DFT results

| Formula | Space group | Theory | Excess of the smallest direct bandgap over the fundamental bandgap at the DD-r2SCANH level [eV] |
|---|---|---|---|
| RbBiSe₂ | R3̄m | DD-r2SCANH with spin-orbit coupling | 0.34 |
| Cs₂CaO₂ | Ibam | DD-r2SCANH with spin-orbit coupling | 0.00 |
| CaBiS2I | C2/m | DD-r2SCANH with spin-orbit coupling | 0.06 |
| RbNaTa2O6 | Pmm2 | DD-r2SCANH with spin-orbit coupling | 0.07 |
| Cs₂PtN₂ | Immm | DD-r2SCANH with spin-orbit coupling | 0.03 |
| pyrite-type ZnSe2 | Pa-3 | DD-r2SCANH with spin-orbit coupling | 0.16 |
| zabuyelite (Li₂CO₃) | C2/c | DD-r2SCANH | 0.13 |